Computed values

Formula & Symmetry & Method & Result \\
\hline
RuCo4Ni3 & C2/m & r2SCAN meta-GGA & cell volume 178.3 Å³; number of atoms in the cell 16 \\
In$_2$AsSb & #115 & SCAN & cell volume 125.4 Å³; number of formula units Z 1 \\
NbRu2Zn & Immm & HSE06 hybrid DFT & cell volume (8 atoms) 115.1 Å³; volume per atom 14.39 Å³ \\
Ca$_2$Zn$_3$Sn$_6$ & #63 & r2SCAN meta-GGA & cell volume (Z = 4) 1083 Å³ \\
Sm$_3$SbO$_3$ & #12 & DFT (PBEsol) & cell volume 549.2 Å³; number of formula units Z 4 \\
Ba2CdWO6 & I4/m & DFT (PBEsol) & cell volume (20 atoms) 287.0 Å³; volume per atom 14.35 Å³ \\
RuRh & #187 & DFT (PBE) & cell volume (2 atoms) 27.89 Å³ \\
WAg & #221 & EAM (force field) & cell volume (Z = 1) 32.97 Å³; volume per atom 16.48 Å³ \\